ordered In0.25Al0.75Sb (space group P-43m) by r²SCAN+rVV10 and r²SCAN => Fröhlich polaron coupling constant for holes 0.154, hole polaron binding energy 4.9 meV, hole-polaron mass m_pol 0.45 m_0, mean LO phonon frequency ωLO 32 meV
Cs1 F1 Mo1 O3 (201) (space group P-421m) by r²SCAN+rVV10 => surface energy per unit area 0.5 J/m²
Fm-3m Au(111) on P-3m1 SrMg2As2(0001) by r²SCAN+rVV10 => shortest interfacial contact distance 2.65 Å, dipole-induced potential shift at the interface 1.95 eV
PbHfxGe1−xO3 (x = 0.75)/SrZrO3, pseudomorphic on SrZrO3(001) by a dielectric-dependent hybrid + SOC => valence band lineup (PbHf0.75Ge0.25O3 measured from SrZrO3) 1.196 eV, calculated Eg(PbHf0.75Ge0.25O3) 3.407 eV, calculated Eg(SrZrO3) 5.925 eV